Computed values

compound, symmetry, method, result
Cu7Au4Ge, P-1, DFT-r2SCAN, unit cell volume (12 atoms) 173.3 Å³
orthorhombic AuRb3Ge4, "Pmmn, orthorhombic", MACE-MPA-0 (machine-learned potential), unit cell volume 543.3 Å³; number of formula units Z 2; volume per atom 33.96 Å³
HgZnO2, Cmmm, DFT-r2SCAN, unit cell volume 243.9 Å³; number of formula units Z 4; volume per atom 15.24 Å³
tetragonal RhSrBaO4, "I4mm, tetragonal", DFT-r2SCAN, unit cell volume 202.3 Å³; number of formula units Z 2
trigonal Al3InNAs3, "P3m1, trigonal", DFT-PBEsol, unit cell volume (8 atoms) 166.5 Å³
NaSrHgBi, Amm2, r2SCAN+rVV10, unit cell volume (Z = 2) 263.5 Å³
orthorhombic TaTiCe2N5, "Cmc21, orthorhombic", DFT-r2SCAN, unit cell volume (36 atoms) 464.0 Å³
trigonal zinc germanium dinitride (ZnGeN2), "P3m1, trigonal", PET-OMat-S (machine-learned potential), unit cell volume (4 atoms) 47.83 Å³
SC16 cuprous bromide, -, DFT-PBEsol, unit cell volume (16 atoms) 311.0 Å³
rhombohedral AlNi3Ag3, "R3m, rhombohedral", SevenNet-l3i5 (machine-learned potential), "unit cell volume (hexagonal axes, 21 atoms) 306.6 Å³; volume per atom 14.60 Å³"
Ba2SrGe2, P4/mbm, DFT-r2SCAN, unit cell volume 356.5 Å³; number of atoms in the cell 10; volume per atom 35.65 Å³
tetragonal AlHg2CuS4, "I-42m, tetragonal", DFT-HSE06, unit cell volume 353.3 Å³; number of formula units Z 2
orthorhombic SnSi3, "Pmma, orthorhombic", PET-MAD-S 1.6 (machine-learned potential), unit cell volume 187.2 Å³; number of formula units Z 2
monoclinic SbNO, "Cc, monoclinic", DFT-PBEsol, unit cell volume 242.0 Å³; number of atoms in the cell 12; volume per atom 20.17 Å³
tetragonal MoCuF6, "I4/mmm, tetragonal", r2SCAN+U, unit cell volume 250.2 Å³; number of formula units Z 2
tetragonal Al5CuTi2, "P4/mmm, tetragonal", DFT-r2SCAN, unit cell volume 119.4 Å³; number of atoms in the cell 8
HfSi, Fm-3m, PET-OMAD-S (machine-learned potential), unit cell volume (8 atoms) 148.3 Å³
monoclinic ZrSi5Ge6, "C2, monoclinic", DFT-PBEsol, unit cell volume (Z = 2) 540.2 Å³
rhombohedral VGd2O2Se2, "R-3m, rhombohedral", DFT-r2SCAN, "unit cell volume (hexagonal axes, Z = 3) 383.5 Å³; volume per atom 18.26 Å³"
monoclinic WAsI, "Pm, monoclinic", r2SCAN+D3(BJ), unit cell volume (Z = 4) 282.7 Å³
CdHgBe2S4, P3m1, DFT-PBEsol, unit cell volume (8 atoms) 153.7 Å³
K3FeF6, Fm-3m, r2SCAN+U, unit cell volume 678.4 Å³; number of formula units Z 4
monoclinic TiCaK2Se4, "P2/m, monoclinic", DFT-HSE06, unit cell volume (8 atoms) 215.0 Å³
AlIn, P4/mmm, DFT-PBE, unit cell volume 44.36 Å³; number of formula units Z 1
monoclinic Ba3SiO, "C2/c, monoclinic", r2SCAN+rVV10, unit cell volume (Z = 8) 1454 Å³
orthorhombic Ca10Ge16B6O51, "Pba2, orthorhombic", BLYP, unit cell volume (166 atoms) 2007 Å³
PBr3Cl14, R3, r2SCAN+D3, "unit cell volume (hexagonal axes, Z = 3) 1582 Å³"
cubic Te3Se, "Im-3m, cubic", SevenNet-l3i5 (machine-learned potential), unit cell volume 238.8 Å³; number of formula units Z 2
monoclinic Pb7Se6Te, "C2/m, monoclinic", DFT-r2SCAN, unit cell volume (Z = 2) 845.8 Å³
CaAl2HfO6, R32, MACE-MPA-0 (machine-learned potential), "unit cell volume (hexagonal axes, Z = 3) 302.3 Å³"
Ta3Co4Rh, Cmmm, DFT-PBEsol, unit cell volume (Z = 2) 211.1 Å³; volume per atom 13.19 Å³
hexagonal titanium orthosilicate (TiSiO4), "P63mc, hexagonal", rigid-ion Morse (force field), unit cell volume 240.2 Å³; number of formula units Z 2